Calculated properties

crystal & space group & case & functional & remark & result \\
\hline
tetragonal Pb$_{3}$CdSe$_{4}$ & P4/mmm & -2% biaxial strain parallel to (100) & DFT-HSE06 & - & computed direct gap E$_{g}$,dir 0.575 eV \\
LaAgTeS & R-3m & electrons & r²SCAN + spin-orbit coupling & - & thermopower S with 1e+18 carriers/cm³ at 900 K -711 μV K⁻¹; thermopower S with 1e+19 carriers/cm³ at 900 K -513 μV K⁻¹; thermopower S with 1e+20 carriers/cm³ at 900 K -316 μV K⁻¹; thermopower S with 1e+21 carriers/cm³ at 900 K -129 μV K⁻¹ \\
tetragonal Zn$_{5}$In$_{2}$S$_{8}$ & I$\bar{4}$m2 & - & DFT-r2SCAN & - & energy separation between the two highest valence bands 0.01 eV \\
tetragonal Ca$_{2}$La$_{4}$Sb$_{3}$O$_{2}$ & I4/mmm & - & r²SCAN+rVV10 & - & Sb 5p orbital occupancy per atom 4.1; barycentre of the filled part of the Sb 5p band referenced to the Fermi energy -2.53 eV; O 2p orbital occupancy per atom 4.8; barycentre of the filled part of the O 2p band referenced to the Fermi energy -5.14 eV \\
triclinic Ag$_{2}$Au$_{5}$Zn$_{4}$ & P$\bar{1}$ & - & DFT-r2SCAN & - & ρλ along the worst axis 16.1 ×10⁻¹⁶ Ω m² \\
Ni3Cu2Al & P-3m1 & (0001) surface, 6.2 Å film & DFT-HSE06 & doubtful & electron work function 4.95 eV \\
orthorhombic Sr$_{3}$MgBr$_{8}$ & C222 & - & r²SCAN+rVV10 & - & c-axis electron effective mass 0.38 m_0; electron effective mass along the b axis 0.46 m_0; m$_{e}$*[100] 0.46 m_0 \\
orthorhombic BaY$_{2}$AgAu$_{2}$In$_{3}$ & Amm2 & - & DFT-r2SCAN & - & ratio of absorption cross-section to particle volume for a small sphere suspended in water at wavelengths of 400 to 700 nm 17 μm²/μm³; ratio of absorption cross-section to particle volume for a small sphere suspended in water at wavelengths of 700 to 1350 nm 4.4 μm²/μm³ \\
orthorhombic TiAs$_{2}$ & Pnma & - & DFT-r2SCAN & - & Ti 3d partial density of states at the Fermi level per eV per Ti atom 0.39; As 4s partial density of states at the Fermi level per eV per As atom 0.016; As 4p partial density of states at the Fermi level per eV per As atom 0.067 \\
monoclinic Cu$_{2}$NiAsO$_{6}$ & C2/c & - & DFT-HSE06 & - & computed band gap E$_{g}$ 2.38 eV \\
(VO)2P2O7 & Pbcn & neutral O vacancy, site 8d at 0.18 0.03 0.25, O-rich & r²SCAN+U & - & formation enthalpy 2.68 eV \\
tetragonal MgTi$_{2}$In$_{2}$ & P4/mbm & - & DFT-r2SCAN & - & mass density 5.58 g cm⁻³ \\
monoclinic Ni$_{5}$O$_{6}$ & C2/m & for T = 600 K & r²SCAN+U & - & 50% thermal conductivity accumulation frequency at 100 nm grain size 105 cm⁻¹; 90% thermal conductivity accumulation frequency at 100 nm grain size 246 cm⁻¹ \\
LiRuF6 & R-3 & - & DFT (LDA) & doubtful: it includes the strain energy of another functional's geometry & formation enthalpy -2.27 eV atom⁻¹ \\
double perovskite La$_{2}$ZnPtO$_{6}$ & - & negative charge carriers (e⁻) & HSE06 + spin-orbit coupling & - & thermopower S with 1e+18 carriers/cm³ at 300 K -595 μV K⁻¹; thermopower S with 1e+19 carriers/cm³ at 300 K -397 μV K⁻¹; thermopower S with 1e+20 carriers/cm³ at 300 K -208 μV K⁻¹; thermopower S with 1e+21 carriers/cm³ at 300 K -66 μV K⁻¹ \\
rhombohedral Sb$_{2}$TeSe$_{2}$ & R3m & - & r²SCAN+rVV10 and r²SCAN & - & mean optical dielectric constant 25.88 \\